Q: What does PBE give for orthorhombic PtNiCu$_2$Al$_4$ [Pmmm, #47]?
A: The volume of the unit cell is 107.2 Å³ and the number of formula units Z is 1.